We ran r2SCAN on GdSiSe<sub>3</sub> [P2<sub>1</sub>/c, no. 14] (remark: the magnetic order is undecided) and found that its net magnetic moment μ is 0.00 μB/atom.
When Li<sub>3</sub>B<sub>4</sub>O<sub>6</sub>N [Cc, no. 9] is calculated with r2SCAN, the net magnetic moment μ is 0.00 μB/atom.
When CoMn<sub>2</sub> [Imma, no. 74] is calculated with r2SCAN, the net magnetic moment μ is 1.65 μB/atom.
When NpRa<sub>2</sub>N<sub>3</sub> [Cmme, no. 67] is calculated with r2SCAN, the net magnetic moment μ is 0.00 μB/atom.
When LiPo<sub>4</sub>Te<sub>3</sub> [Immm, no. 71] is calculated with r2SCAN+rVV10, the net magnetic moment μ is 0.00 μB/atom.
We ran r2SCAN+rVV10 on Li3Pb2USe6 [C2/m] and found that its net magnetic moment μ is 0.00 μB/atom.
When PuU<sub>2</sub>Na<sub>3</sub>S<sub>6</sub> [C2/m, no. 12] is calculated with r2SCAN, the net magnetic moment μ is 0.92 μB/atom.
When LaMnGe [Pmmn] (spins 90° spiral) is calculated with LDA, the net magnetic moment μ is 0.00 μB/atom.
We ran r2SCAN on Pt<sub>6</sub>La<sub>4</sub>CaNaAs<sub>6</sub> [R-3, no. 148] and found that its net magnetic moment μ is 0.00 μB/atom.
When Heusler InMnAu<sub>2</sub> is calculated with r2SCAN, the net magnetic moment μ is 1.07 μB/atom.
We ran r2SCAN on MoSc<sub>2</sub>O<sub>6</sub> [P-31m, no. 162] and found that its net magnetic moment μ is 0.00 μB/atom.
When Al<sub>2</sub>Ca<sub>3</sub>F<sub>12</sub> [Ia-3d, no. 230] is calculated with r2SCAN, the net magnetic moment μ is 0.00 μB/atom.
We ran LDA on UB<sub>2</sub>C [R-3m, no. 166] and found that its net magnetic moment μ is 0.29 μB/atom.
When Cu4MgCo5O10 [Pm] is calculated with r2SCAN+U, the net magnetic moment μ is 0.00 μB/atom.
We ran HSE06 on Tm<sub>2</sub>O<sub>3</sub> [R-3c, no. 167] (remark: 4f moments left out) and found that its net magnetic moment μ is 0.00 μB/atom.
When AlGa<sub>3</sub>Sb<sub>4</sub> [P-43m, no. 215] is calculated with r2SCAN, the net magnetic moment μ is 0.00 μB/atom.